GaSiCN [R3m], temperature: 300, grain: 20; Boltzmann equation in the hybrid HSE06; orientationally averaged κph at T = 300 K from the BTE with HSE06 force constants 168.64 W/(m·K); lowest principal lattice thermal conductivity (LTC) at 300 K from an HSE06 phonon BTE calculation 138.68 W/(m·K); lattice thermal conductivity anisotropy ratio κ_max/κ_min at 300 K (BTE, HSE06) 1.32; phonon ⟨Γ/ω⟩ at 300 K (HSE06, BTE) 0.27 %; fractional contribution of the wave-like channel to κph at T = 300 K (BTE, HSE06 force constants) 0.22 %; κl,avg (HSE06, T = 300 K, grain size 20 nm) 19.7 W/(m·K)
Sr2CaHgHf2ZrTiO12 [P1], temperature: 300; Boltzmann equation in the hybrid HSE06; orientationally averaged κph at T = 300 K from the BTE with HSE06 force constants 1.51 W/(m·K); lowest principal lattice thermal conductivity (LTC) at 300 K from an HSE06 phonon BTE calculation 1.39 W/(m·K); lattice thermal conductivity anisotropy ratio κ_max/κ_min at 300 K (BTE, HSE06) 1.21; mean fractional phonon linewidth ⟨Γ/ω⟩ at T = 300 K from HSE06 4.4 %; fractional contribution of the wave-like channel to κph at T = 300 K (BTE, HSE06 force constants) 43.33 %